| crystal | space group | theory | remark | direct absorption onset at α = 1 μm⁻¹ [eV] | calculated E_onset − E_g [eV] | direct absorption onset at α = 10 μm⁻¹ [eV] | α_direct at λ = 589 nm [per μm] | ideal PCE at 0.5 μm absorber thickness (direct transitions only) [%] |
|---|---|---|---|---|---|---|---|---|
| TaCrCa2O6 | P2_1/m | r2SCAN+U shifted to the HSE06 gap | - | 4.28 | 0.28 | 4.51 | 0.00 | 0.0 |
| GaIn2F5 | P4/mmm | r2SCAN shifted to the HSE06 gap | - | 4.00 | 0.24 | 4.33 | 0.00 | 0.0 |
| C13H7Cl3O3 | P-1 | r2SCAN+rVV10 shifted to the HSE06 gap | - | 3.12 | 0.00 | 3.24 | 0.00 | 3.2 |
| UBrF2 | Cmcm | r2SCAN+U shifted to the HSE06 gap | - | 3.36 | 0.10 | 4.49 | 0.00 | 1.9 |
| ditantalum pentoxide | C2/m | r2SCAN shifted to the HSE06 gap | - | 4.73 | 0.90 | 4.86 | 0.00 | 0.0 |
| C22H22N6O4 | P-1 | r2SCAN+rVV10 shifted to the HSE06 gap | - | 3.62 | 0.03 | 4.21 | 0.00 | 0.7 |
| KH3PO3F | P2_1/c | r2SCAN shifted to the HSE06 gap | - | 8.58 | 0.09 | 8.93 | 0.00 | 0.0 |
| SnB2O3F2 | P31m | r2SCAN shifted to the HSE06 gap | - | 5.96 | 0.20 | 6.01 | 0.00 | 0.0 |
| ScYI6 | C2 | r2SCAN shifted to the HSE06 gap with spin–orbit coupling | - | 3.08 | 0.24 | 3.27 | 0.00 | 3.5 |
| FeSO3 | Pnma | r2SCAN+U shifted to the HSE06 gap | - | 4.22 | 0.26 | 5.30 | 0.00 | 0.0 |
| C4H11NO2S | Pmn2_1 | r2SCAN+rVV10 shifted to the HSE06 gap | - | 8.05 | 0.35 | 8.47 | 0.00 | 0.0 |
| SmK2P2S7 | C2 | r2SCAN+rVV10 shifted to the HSE06 gap | 4f levels left out | 3.64 | 0.32 | 4.12 | 0.00 | 1.0 |
| MoNb4Ba7O20 | P3m1 | r2SCAN shifted to the HSE06 gap | - | 4.71 | 0.67 | 5.20 | 0.00 | 0.0 |
| HfCoNa2F8 | Cmmm | r2SCAN+U shifted to the HSE06 gap | - | 6.98 | 1.94 | 7.23 | 0.00 | 0.0 |
| C5H10Cl2O2 | Cc | r2SCAN+rVV10 shifted to the HSE06 gap | - | 7.31 | 0.15 | 7.79 | 0.00 | 0.0 |
| Ba2PdF6 | Cmce | r2SCAN shifted to the HSE06 gap | - | 4.42 | 0.32 | 6.99 | 0.00 | 0.0 |
| Cs2SrFeBr6 | C2/m | r2SCAN+U+rVV10 shifted to the HSE06 gap | - | 4.18 | 0.33 | 5.94 | 0.00 | 0.0 |
| C8H24N6NiO4 | P-1 | r2SCAN+rVV10 shifted to the HSE06 gap | - | 3.93 | 0.30 | 5.13 | 0.00 | 0.2 |
| C12H16CaK2N12O16 | C2/m | r2SCAN+rVV10 shifted to the HSE06 gap | - | 6.36 | 0.17 | 6.45 | 0.00 | 0.0 |
| Sm2(CN2)NCl | Cmmm | r2SCAN shifted to the HSE06 gap | 4f levels left out | 3.48 | 0.80 | 4.47 | 0.00 | 0.9 |
| C7H8N6O2S | P-1 | r2SCAN+rVV10 shifted to the HSE06 gap | - | 2.92 | 0.04 | 3.80 | 0.00 | 3.1 |
| NbNa2FrO4 | I-42m | r2SCAN shifted to the HSE06 gap | - | 5.62 | 0.61 | 6.56 | 0.00 | 0.0 |
| ZnN2F2 | P-3m1 | r2SCAN+rVV10 shifted to the HSE06 gap | - | 7.74 | 0.34 | 8.44 | 0.00 | 0.0 |
| SrMnSeO6 | P312 | r2SCAN+U shifted to the HSE06 gap | - | 4.20 | 0.13 | 4.38 | 0.00 | 0.0 |
| Ti3AlNaO8 | Cm | r2SCAN shifted to the HSE06 gap | - | 4.46 | 0.19 | 4.87 | 0.00 | 0.0 |
| KNi3AlSi3O12H2 | P1 | r2SCAN+U shifted to the HSE06 gap | - | 5.83 | 1.27 | 6.18 | 0.00 | 0.0 |
| C7H7Br | P2_1 | r2SCAN+rVV10 shifted to the HSE06 gap | - | 4.62 | 0.30 | 4.63 | 0.00 | 0.0 |
| CaSbO2I | Cmcm | r2SCAN shifted to the HSE06 gap | - | 4.16 | 0.60 | 4.53 | 0.00 | 0.0 |
| C18H21O6P | P1 | r2SCAN+rVV10 shifted to the HSE06 gap | - | 5.01 | 0.02 | 5.02 | 0.00 | 0.0 |
| C3H3KN10O2 | P-1 | r2SCAN+rVV10 shifted to the HSE06 gap | - | 4.24 | 0.13 | 4.40 | 0.00 | 0.0 |
| ThBa2S4 | Pbam | r2SCAN+rVV10 shifted to the HSE06 gap | - | 3.79 | 0.41 | 4.28 | 0.00 | 0.5 |
| C10H9N | P2_1/c | r2SCAN+rVV10 shifted to the HSE06 gap | - | 3.72 | 0.03 | 3.92 | 0.00 | 0.5 |